Calculated properties

[r2SCAN] SrSe2O5 (001) surface (P-1), O-terminated, with Se beneath, from the bulk band edges: surface ionization potential (IP) = 6.91 eV
[r2SCAN] BaNi2S4 (P21/m), absolute temperature 300 K: frequency at 50% cumulative lattice thermal conductivity = 47 cm^-1, frequency at 90% cumulative lattice thermal conductivity = 162 cm^-1